Calculated properties

La2BC in C2/m | r2SCAN+rVV10 | elastic constant (C46): 3.3 GPa
vanadium nitride (V4N) in Pm-3m, (110) biaxial strain, ε = -0.5% | MACE-MPA-0 (machine-learned potential) | energy relative to the unstrained cell: 0.289 meV/atom | mean in-plane stress, positive in tension: -0.758 GPa